Calculated properties

According to r2SCAN+rVV10, bilayer CaHI (remark: this method failed a lab check: normal stiffness) has a normal stiffness of 31.0 GPa/nm. According to r2SCAN+rVV10, double-layer Sr2CuO2I2 (remark: this method failed a lab check: normal stiffness) has a normal stiffness of 33.2 GPa/nm.